Computed values

Formula, Space group, Case, Method, Remark, Result
Zn4Se3S, "R3m, rhombohedral", "antisite Se on the Zn sublattice (Se(Zn)), 3a (0, 0, 0)", r2SCAN with HSE06 band edges, further charges may be stable, unpaired-electron count n_unp at a net charge of +2 0.00; unpaired-electron count n_unp at a net charge of +1 1; unpaired-electron count n_unp at a net charge of 0 0.00; unpaired-electron count n_unp at a net charge of -2 0.00
spodumene (LiAlSi2O6), -, antisite Al on the Si sublattice (Al(Si)), r2SCAN with HSE06 band edges, -, unpaired-electron count n_unp at a net charge of +1 0.00; unpaired-electron count n_unp at a net charge of 0 1; unpaired-electron count n_unp at a net charge of -1 0.00